First-principles data

Calculations on Y4SiSe3 in I4/mmm with r2SCAN yield a volume of the unit cell (Z = 2) of 388.6 Å³.